trigonal MoNbN2 in P3m1, No. 156 was studied in PBEsol, where its volume of the conventional unit cell (Z = 1) equals 49.20 Å³.